Q: What does hybrid DFT (HSE06) give for a Zr substitutional on Ta in non-crystalline Ta28.57O71.43 (mean value for the sites sampled) (remark: this method missed its lab check; a learned potential made the glass)?
A: The vertical level above valence band (charge 0 to -1) is 2.64 eV and the vertical level below conduction band (charge 0 to -1) is 2.24 eV.

Q: What does hybrid DFT (HSE06) give for an indium vacancy (V_In) in a-InGaZnO4 (site-averaged) (remark: this method missed its lab check; a learned potential made the glass; often inside a band)?
A: The vertical level above valence band (charge -2 to -3) is 3.20 eV and the vertical level below conduction band (charge -2 to -3) is -0.51 eV.